DFT-PBEsol predicts that ZrHfO4 in #88 has a volume of the conventional unit cell (24 atoms) of 262.7 Å³.